First-principles data

Q: What does r2SCAN+rVV10 shifted to the HSE06 gap give for TlMgAlCl6 in P312, No. 149?
A: The n_∞ is 1.77, the optical dielectric constant is 3.14, the refractive index n (λ = 589 nm) is 1.80, the static electronic birefringence is 0.028, the Δn(589 nm) is 0.032 and the V-number is 35.

Q: What does sX-LDA give for the Ga3AlBAs5 (010) surface in Cm, No. 8 (5.8 Å film)?
A: The surface electron affinity is 5.09 eV.

Task: estimate the r2SCAN+SOC result for Ga4PNSb2 in Amm2.
Answer: formation energy -0.05 eV atom⁻¹

Task: estimate the r2SCAN+rVV10 result for MoO2F2 in P63.
Answer: modulus of elasticity in shear 13 GPa and E 31 GPa